DFT results

Q: What does r²SCAN with HSE06's shift give for a-Te0.35Sb0.31Ge0.25Ag0.09 (remark: a learned potential made the glass)?
A: The index of refraction at 1550 nm is 5.365.

Task: estimate the r²SCAN with HSE06's shift result for a-Te0.63S0.23As0.07Ge0.07 (remark: a learned potential made the glass).
Answer: index of refraction at 1550 nm 4.176